According to PBEsol, Si2Ge3C (Imm2) (+1% biaxial strain in the (001) plane) has a density of states within about 0.2 eV of the Fermi energy of 0.048 states/eV per atom, an elastic strain energy of 1.912 meV per atom and an average in-plane stress (tensile positive) of 1.719 GPa.
At the PBEsol level, SnIn2 (Fm-3m) (remark: doubtful: differences from other cells or methods may come from unequal k-meshes, smearings or other settings; without LO-TO splitting) shows a top zone-centre optical mode of 106 1/cm.